compound & space group & system & functional & result \\
\hline
C3H5KN2O5 & Pnnm & - & r2SCAN+rVV10 & vibrational Helmholtz energy A_vib at 50 K 178 meV per atom; vibrational Helmholtz energy A_vib at 100 K 176 meV per atom; vibrational Helmholtz energy A_vib at 200 K 168 meV per atom; vibrational Helmholtz energy A_vib at 298 K 156 meV per atom; vibrational Helmholtz energy A_vib at 600 K 93 meV per atom; vibrational Helmholtz energy A_vib at 1000 K -32 meV per atom \\
telluronevskite (Bi3TeSe2) & P-3m1 & neutral selenium-site vacancy, Wyckoff position 2d (1/3, 2/3, 0.06), Se-rich conditions & r2SCAN+rVV10 & ΔEf 1.93 eV \\
Hg1 S3 Zn2 & R3m & - & Stillinger-Weber (force field) & polycrystalline shear modulus in the Voigt-Reuss-Hill approximation 26.96 GPa; E_Hill 73.20 GPa; C11 128.0 GPa; C12 66.81 GPa; C13 63.99 GPa; C33 126.5 GPa \\
Ga1 Ni2 Ta2 & Cmmm & - & r2SCAN & Ni quadrupolar coupling constant CQ (absolute value) 16.7 MHz; Ni NQR frequency ν_NQR (highest line) 9.03 MHz; EFG Vzz (Ga) 6.36 ×10²¹ V/m²; (Vxx − Vyy)/Vzz at the Ga site 0.56; Ga quadrupolar coupling constant CQ (absolute value) 26.3 MHz; Ga NQR frequency ν_NQR (highest line) 13.8 MHz \\